Simulation summary

Q: What does r²SCAN give for CaPtSi (100) (Pnma, no. 62) (Ca termination above Si)?
A: The surface relaxation Δz of the outer Ca atoms (relative to the slab center, outward positive) is -0.16 Å.

Task: estimate the r²SCAN+rVV10 result for BaLa$_{2}$S$_{4}$ (100) (Pnma, no. 62) (Ba termination above S).
Answer: surface relaxation Δz of the outer Ba atoms (relative to the slab center, outward positive) -0.27 Å

Q: What does r²SCAN give for the (001) surface of ScCoGe (Pnma) (ending in Sc over Ge)?
A: The surface relaxation Δz of the outer Sc atoms (relative to the slab center, outward positive) is -0.24 Å.

Q: What does r²SCAN give for zircon-type BNbO$_{4}$ (110) (2 O termination above NbB)?
A: The surface relaxation Δz of the outer O atoms (relative to the slab center, outward positive) is 0.10 Å.